{"compound": "tetragonal Co₄GaNi₃", "space_group": "I4/mmm, tetragonal", "system": "at the lattice parameters of Pt₄Ni₃Ga", "method": "PBEsol", "remark": "doubtful", "MAE (positive for easy axis) [meV atom⁻¹]": 0.012, "magnetocrystalline anisotropy energy density (positive for an easy axis) [MJ/m³]": 0.142}
{"compound": "SrNbVO6", "space_group": "P3", "method": "r²SCAN", "Pugh's ductility index (B/G)": 2.21, "longitudinal speed of sound [km/s]": 5.87, "transverse wave speed cT [km/s]": 3.12, "Debye-averaged speed of sound [km/s]": 3.49, "T_Debye [K]": 434, "minimum lattice thermal conductivity [W/m·K]": 1.2}
{"compound": "interface between In(101) and MoN(101̄0)", "method": "r2SCAN+rVV10", "ideal work of separation (W_sep) [J/m²]": 1.17, "work of adhesion (capped at twice the metal surface energy) [J/m²]": 1.03, "Young contact angle θY [°]": 0, "equilibrium interfacial distance d0 [angstrom]": 2.12}
{"compound": "SrV₂O₆(100)/AlNbO₄(001) stack", "method": "r2SCAN+rVV10 with HSE06 band edges", "valence band discontinuity ΔEv (positive if higher in SrV₂O₆) [eV]": -2.24, "conduction band discontinuity ΔEc (positive if higher in SrV₂O₆) [eV]": -3.15}
{"compound": "orthorhombic AlAsGaSb", "space_group": "Pmm2, orthorhombic", "system": "(001)-plane biaxial strain: -1%", "method": "r²SCAN", "lattice parameter a [angstrom]": 4.143, "length of lattice vector b [angstrom]": 4.148, "cell parameter along the c axis [angstrom]": 5.969, "D_calc [g/cm³]": 4.750, "average nearest-neighbour interatomic distance [angstrom]": 2.520, "shortest Ga nearest-neighbour distance [angstrom]": 2.498}
{"compound": "tetragonal BaCo₂O₅Y", "space_group": "P4/mmm, tetragonal", "system": "in the ferromagnetic phase", "method": "HSE06", "magnetic moment [Bohr magnetons per atom]": 0.8}
{"compound": "monoclinic Fe₂I₈Tc", "space_group": "C2/m, monoclinic", "method": "r2SCAN+U+rVV10", "⟨q_Bader⟩(Fe) [e]": 1.01, "⟨q_Bader⟩(Tc) [e]": 1.00, "⟨q_Bader⟩(I) [e]": -0.38}
{"compound": "chalcopyrite AgAlTe₂", "system": "electrons as charge carriers", "method": "HSE06+SOC", "thermoelectric power at 900 K and a carrier density of 1e+18 cm⁻³ [μV/K]": -408, "thermoelectric power at 900 K and a carrier density of 1e+19 cm⁻³ [μV/K]": -224, "thermoelectric power at 900 K and a carrier density of 1e+20 cm⁻³ [μV/K]": -127}
{"compound": "orthorhombic GaIr₂Zn₅", "space_group": "Immm, orthorhombic", "method": "r²SCAN", "DOS at EF with SOC [per eV per atom]": 0.28}
{"compound": "SrZn2N2", "space_group": "P-3m1", "system": "at 600 K", "method": "r²SCAN", "lattice thermal conductivity κL of an individual 100 nm crystallite along the a axis [W/m·K]": 3.2, "grain-interior phonon thermal conductivity parallel to b at 100 nm grain size [W/m·K]": 3.2, "lattice thermal conductivity along the c axis within a single 100 nm grain [W/m·K]": 3.5}
{"compound": "orthorhombic Al₃NdO₇Sr", "space_group": "Cmm2, orthorhombic", "method": "r²SCAN", "volume [Å3/atom]": 13}
{"compound": "Y8Cu7MgO20", "space_group": "P1", "method": "r²SCAN", "D_calc [g/cm³]": 5.28}
{"compound": "trigonal Bi₂Ge₂Se₅", "space_group": "P3̄m1, trigonal", "system": "positive charge carriers (holes)", "method": "r2SCAN+SOC", "remark": "The undoped crystal's own electrons and holes change the coefficient by 10 μV/K or more up to 10¹⁹ per cm³ at 600 K and up to 10²⁰ at 900 K, and the second set's often at heavier doping and lower temperature too. Those values hang on the gap, and on giving electrons and holes the same relaxation time. r2SCAN usually makes a gap too narrow. HSE06 gives these bands a gap of 0.39 eV", "thermoelectric power at 900 K and a carrier density of 1e+18 cm⁻³ [μV/K]": 83, "thermoelectric power at 900 K and a carrier density of 1e+19 cm⁻³ [μV/K]": 155, "thermoelectric power at 900 K and a carrier density of 1e+20 cm⁻³ [μV/K]": 287, "thermoelectric power at 900 K and a carrier density of 1e+21 cm⁻³ [μV/K]": 133}
{"compound": "SiGe(110) on top of CdTe(110)", "method": "r2SCAN+rVV10", "separation work [J/m²]": 1.11, "shortest distance across the interface [angstrom]": 2.52, "interface dipole [eV]": 0.81}
{"compound": "trigonal CdNa₂STe", "space_group": "P3m1, trigonal", "system": "+3.38% shear, axes [11̄00] and [0001]", "method": "PBEsol", "lowest optical phonon frequency at Γ (imaginary shown as negative) [cm⁻¹]": 73.30}
{"compound": "V3Cr2Ga", "space_group": "P4/mmm", "method": "r²SCAN", "calculated bandgap energy [eV]": 0.0}
{"compound": "orthorhombic CoTiV", "space_group": "Cmcm, orthorhombic", "method": "r2SCAN+SOC", "vanadium orbital moment m_orb for S ∥ a [μB]": -0.004, "cobalt orbital moment m_orb for S ∥ a [μB]": 0.038, "V orbital moment for magnetization along the b axis [μB]": -0.002, "Co orbital moment for magnetization along the b axis [μB]": 0.038}
{"compound": "NbPd₃(001) on top of NbAs(001)", "method": "r2SCAN+rVV10", "shortest distance across the interface [angstrom]": 2.51}
{"compound": "orthorhombic Sn₂Ta", "space_group": "Fddd, orthorhombic", "method": "r²SCAN", "Ta RMS displacement per axis at 298 K [angstrom]": 0.062, "Sn RMS displacement per axis at 298 K [angstrom]": 0.094}
{"compound": "Sc2In", "space_group": "P63/mmc", "method": "r²SCAN", "main component Vzz of the EFG tensor at In [×10²¹ V/m²]": 3.16, "asymmetry parameter of the electric field gradient at In": 0.00, "magnitude of the In quadrupole coupling constant [MHz]": 58.9, "highest nuclear quadrupole resonance frequency of indium [MHz]": 9.82}
{"compound": "orthorhombic Bi₃GeS₆", "space_group": "Cmc2₁, orthorhombic", "method": "r2SCAN+rVV10", "partial DOS of Bi 6s states at EF per eV and Bi atom": 0.006, "partial DOS of Bi 6p states at EF per eV and Bi atom": 0.77, "partial DOS of Ge 4s states at EF per eV and Ge atom": 0.24, "partial DOS of Ge 4p states at EF per eV and Ge atom": 0.055, "partial DOS of S 3p states at EF per eV and S atom": 0.17}
{"compound": "tetragonal AuSi₃Sr", "space_group": "I4mm, tetragonal", "method": "r²SCAN", "a-axis plasma energy [eV]": 6.0, "Drude plasma energy ħω_p in the c direction [eV]": 2.5}
{"compound": "hexagonal Ni₄RhTi", "space_group": "P6/mmm, hexagonal", "method": "r²SCAN", "reflectivity for light of wavelength 450 nm [%]": 68, "reflectivity for light of wavelength 550 nm [%]": 66, "reflectivity for light of wavelength 633 nm [%]": 66, "reflectivity for light of wavelength 650 nm [%]": 66}
{"compound": "Mg3Y4Co2", "space_group": "P2/m", "system": "-1.5% uniaxial strain along [100]", "method": "PBEsol", "volume [Å3/atom]": 23}